Calculated properties

a search for surface states (r2SCAN) run on Sr4GeSi3O16H8 in P1 (remark: may differ on a face or cut of like energy) finished: calculated extension of empty surface states into the gap from the conduction band edge = 0.05 eV, calculated in-gap extent of occupied surface states above the bulk VBM = 0.71 eV, calculated total extent of surface states into the band gap = 0.77 eV